Simulation summary

WC gives hcp Sn [P6$_3$/mmc, hexagonal] a volume of the unit cell of 52.55 Å³ and a number of atoms in the cell of 2.